First-principles data

With DFT-HSE06, we obtain for Cs3RbCaCr3Br6Cl6 (R-3) a theoretical least direct gap of 2.38 eV.

Calculations on Rb2AgInF6 (Fm-3m, no. 225) with DFT-HSE06 yield a theoretical least direct gap of 3.73 eV and a theoretical band gap with spin-orbit coupling of 3.68 eV.